First-principles data

| Crystal | Symmetry | Method | Result |
|---|---|---|---|
| Y2Cu4Ga3Sn | P-4m2 | r2SCAN | energy above hull (E_hull) 44 meV per atom; cohesive energy of the solid 4.01 eV/atom; N(EF) 0.41 per eV per atom; band-structure Sommerfeld coefficient γ_band 9.7 mJ/(mol K²); density 7.17 g/cm³; ΔEf with SOC -0.449 eV/atom |
| Y4Zr2In3N3 | C2/c | r2SCAN | energy above hull (E_hull) 77 meV per atom; cohesive energy of the solid 5.34 eV/atom; N(EF) 0.45 per eV per atom; band-structure Sommerfeld coefficient γ_band 12.6 mJ/(mol K²); density 6.46 g/cm³ |
| Sc8FeAg2 | C2/m | r2SCAN | energy above hull (E_hull) 29 meV per atom; cohesive energy of the solid 3.97 eV/atom; N(EF) 0.42 per eV per atom; band-structure Sommerfeld coefficient γ_band 10.9 mJ/(mol K²); density 4.49 g/cm³ |
| Pt4SnSi | R-3m | r2SCAN | energy above hull (E_hull) 68 meV per atom; cohesive energy of the solid 5.67 eV/atom; N(EF) 0.18 per eV per atom; band-structure Sommerfeld coefficient γ_band 2.58 mJ/(mol K²); density 15 g/cm³; ΔEf with SOC -0.514 eV/atom |
| BaRh6Ga12 | R-3m | r2SCAN | energy above hull (E_hull) 20 meV per atom; cohesive energy of the solid 4.23 eV/atom; N(EF) 0.26 per eV per atom; band-structure Sommerfeld coefficient γ_band 11.6 mJ/(mol K²); density 8.17 g/cm³ |
| SrLa4Mg5 | P4/mmm | r2SCAN | energy above hull (E_hull) 13 meV per atom; cohesive energy of the solid 2.72 eV/atom; N(EF) 0.84 per eV per atom; band-structure Sommerfeld coefficient γ_band 19.7 mJ/(mol K²); density 3.90 g/cm³ |
| CsBaMn2I8 | P-3 | r²SCAN+U+rVV10 | energy above hull (E_hull) 129 meV per atom; N(EF) 0.57 per eV per atom; band-structure Sommerfeld coefficient γ_band 16.0 mJ/(mol K²); density 4.24 g/cm³; ΔEf with SOC -1.129 eV/atom |
| Ta8Nb21 | I4/m | r2SCAN | energy above hull (E_hull) 2 meV per atom; cohesive energy of the solid 6.85 eV/atom; N(EF) 1.35 per eV per atom; band-structure Sommerfeld coefficient γ_band 92.2 mJ/(mol K²); density 10.8 g/cm³; ΔEf with SOC -0.004 eV/atom |
| CuPdSe4 | C2/m | r2SCAN | energy above hull (E_hull) 68 meV per atom; cohesive energy of the solid 3.18 eV/atom; N(EF) 0.37 per eV per atom; band-structure Sommerfeld coefficient γ_band 5.28 mJ/(mol K²); density 6.89 g/cm³ |
| SrYCu2 | Amm2 | r2SCAN | energy above hull (E_hull) 131 meV per atom; cohesive energy of the solid 3.48 eV/atom; N(EF) 0.73 per eV per atom; band-structure Sommerfeld coefficient γ_band 6.88 mJ/(mol K²); density 5.00 g/cm³ |
| Y4PtPSe2 | P2/m | r2SCAN | energy above hull (E_hull) 69 meV per atom; cohesive energy of the solid 5.64 eV/atom; N(EF) 0.63 per eV per atom; band-structure Sommerfeld coefficient γ_band 11.84 mJ/(mol K²); density 6.38 g/cm³; ΔEf with SOC -1.810 eV/atom |
| V5Ni | Cmmm | r2SCAN | energy above hull (E_hull) 47 meV per atom; cohesive energy of the solid 4.73 eV/atom; N(EF) 0.73 per eV per atom; band-structure Sommerfeld coefficient γ_band 10.38 mJ/(mol K²); density 6.79 g/cm³ |